compound, symmetry, method, result
Mn3Pt, P-4m2, DFT-r2SCAN, ε2^inter(3 eV) 17; ε2^inter(5 eV) 8.6
SrIr2SnSb, P4/nmm, DFT-r2SCAN, ε2^inter(0.5 eV) 71; ε2^inter(0.75 eV) 47; ε2^inter(1 eV) 31; ε2^inter(1.25 eV) 24; ε2^inter(1.5 eV) 18; ε2^inter(2 eV) 12
Nb2VIr, Ama2, DFT-r2SCAN, ε2^inter(0.5 eV) 82; ε2^inter(0.75 eV) 84; ε2^inter(1 eV) 60; ε2^inter(1.25 eV) 45; ε2^inter(1.5 eV) 48; ε2^inter(2 eV) 39
Ba2Pd2Ge, Fdd2, DFT-r2SCAN, ε2^inter(3 eV) 9.0; ε2^inter(5 eV) 6.1